Calculated properties

At the DFT (PBEsol) level, SrCuAs (space group P4/nmm) shows a cell volume (6 atoms) of 127.6 Å³ and a volume per atom of 21.26 Å³.
According to r2SCAN meta-GGA, tetragonal CaCu2O4 (space group I4_1/amd, No. 141) has a cell volume (28 atoms) of 365.4 Å³.
According to PET-OMAD-S (machine-learned potential), tetragonal Ba2AuAg3Pb4 (space group P-4m2, No. 115) has a cell volume of 278.3 Å³ and a number of atoms in the cell of 10.
At the r²SCAN+rVV10 level, zinc blende HgSe shows a cell volume of 232.0 Å³ and a number of formula units Z of 4.